DFT (PBEsol) run on SmCu2In (Fm-3m), (110)-oriented surface, d_slab = 4.7 Å (remark: not the ground state) finished: spin polarization near the Fermi level = 79.77 %
DFT (PBEsol) run on Ba2IrNiO6 (Fm-3m), +1% (001) biaxial strain finished: spin polarization near the Fermi level = 50.35 %, maximum atom-resolved spin moment = 1.669 Bohr magnetons, E(ε) − E(0) = 1.693 meV per atom
DFT (PBEsol) run on Fe5Co (P-3m1), Zn substituting for Fe (site 2 of 5), 2.5% Zn (remark: doubtful) finished: spin polarization near the Fermi level = 5.46 %, total magnetization of the cell = 13.05 Bohr magnetons, maximum atom-resolved spin moment = 1.610 Bohr magnetons